{"compound": "GaP3O9", "space_group": "P21/c", "system": "at 600 K", "method": "DFT (r2SCAN)", "third- to second-order force ratio F_3/F_2 in percent at classical thermal displacements": 18}
{"compound": "LaBiO4", "space_group": "P21/c", "system": "temperature: 300 K", "method": "DFT (r2SCAN)", "third- to second-order force ratio F_3/F_2 in percent at classical thermal displacements": 16, "4ph percentage of the scattering rate of heat-carrying modes": 7, "percent of lattice heat conduction due to interband phonon tunneling": 9}